First-principles data

Calculations on the point defect Sb_{Ag} in Ag₃SbSe₂S₂ (C2) (site at 0 0 0, multiplicity 2, Wyckoff letter a) with r2SCAN+rVV10 with HSE06 band edges (remark: further charges may be stable; From another starting structure this defect rearranged the whole cell, so a lower form exists, its energies are upper limits, and its levels may be wrong) yield a transition level (2+/0) above E_v of 0.44 eV and a transition level (2+/0) below E_c of 0.64 eV.

With DD-RSH-CAM, we obtain for the point defect Hᵢ in magnesium tin oxide Mg₆SnO₈ (Fm3̄m) (remark: further charges may be stable; The perfect crystal gains by a distortion that a defect or a carrier set off in another calculation, so it is probably unstable at 0 K, and these numbers are for the undistorted form) a transition level (+/-) above E_v of 6.47 eV and a transition level (+/-) below E_c of 1.03 eV.

Calculations on the point defect Hᵢ in lithium niobium oxide Li₈Nb₂O₉ (P1̄) with HSE06 yield a transition level (+/-) above E_v of 3.52 eV and a transition level (+/-) below E_c of 1.42 eV.

With HSE06, we obtain for N on O's site in BaPd(PO4)2 (C2/m) (site 8j at 0.01 0.26 0.31) an acceptor level (0/-) above E_v of 2.43 eV and an acceptor level (0/-) below E_c of 0.17 eV.

Calculations on the point defect N_{S} in SnAg₂BaSeS₃ (P1) (site at 0.17 0.06 0.51, multiplicity 1, Wyckoff letter a) with HSE06 yield an acceptor level (0/-) above E_v of 0.04 eV and an acceptor level (0/-) below E_c of 1.17 eV.

With DD-RSH-CAM, we obtain for the point defect Sn_{Sb} in antimony trisulfide (Sb₂S₃) (C2/m) (Wyck. 4i, x/a = 0.13, y/b = 0, z/c = 0.49) a transition level (+/-) above E_v of 0.73 eV and a transition level (+/-) below E_c of 1.02 eV.

With HSE06, we obtain for the point defect F_{Se} in Cu₂SiSe₃ (Cc) (site at 0.38 0.42 0.12, multiplicity 4, Wyckoff letter a) a transition level (+/-) above E_v of 0.95 eV and a transition level (+/-) below E_c of 0.45 eV.

With HSE06, we obtain for the point defect Al_{Ti} in strontium magnesium titanium nitride SrMg₃TiN₄ (I4₁/a) (remark: further charges may be stable) an acceptor level (0/-) above E_v of 0.47 eV and an acceptor level (0/-) below E_c of 3.13 eV.